We ran HSE06 without dispersion (on r2SCAN+D4's structures) on phosphorus tetroxide (C2/c) (scheme: MBD, parts: molecules) and found that its dispersion-uncorrected HSE06 lattice energy is 17.9 kJ mol⁻¹.